- tetragonal ScBS₃ [I4̄m2, no. 119]: MACE-MPA-0 (machine-learned potential) unit cell volume 176.4 Å³, number of formula units Z 2, volume per atom 17.64 Å³
- orthorhombic YBiO₂Se [Cmcm, no. 63]: GGA-PBEsol unit cell volume 351.8 Å³, number of formula units Z 4
- Sb2Pb2O7 [Fd-3m]: GGA-PBE unit cell volume 1280 Å³, number of formula units Z 8
- Al2B2PAs3 [Cm]: HSE unit cell volume (16 atoms) 278.4 Å³, volume per atom 17.40 Å³
- tetragonal Li₃MnN₂ [I4̄2d, no. 122]: r²SCAN unit cell volume (Z = 4) 220.6 Å³, volume per atom 9.190 Å³
- monoclinic Ti₅TaN₆ [C2/m, no. 12]: r²SCAN unit cell volume (Z = 2) 232.6 Å³, volume per atom 9.690 Å³
- hexagonal Ti₄Fe₂AlC₅ [P6₃/mmc, no. 194]: r²SCAN unit cell volume 248.9 Å³, number of atoms in the cell 24
- YMn3In9 [C2/m]: GGA-PBEsol unit cell volume (Z = 2) 539.0 Å³
- orthorhombic Cu₂O₃ (dicopper trioxide) [Fdd2, no. 43]: SevenNet-l3i5 (machine-learned potential) unit cell volume (40 atoms) 417.3 Å³
- orthorhombic germanium(IV) sulfide: BEEF-vdW unit cell volume (Z = 24) 2007 Å³, volume per atom 27.88 Å³
- TiTa2Mo [F-43m]: LAK unit cell volume (Z = 4) 285.6 Å³
- Os2TaAl [P4/mmm]: r²SCAN unit cell volume (4 atoms) 59.16 Å³, volume per atom 14.79 Å³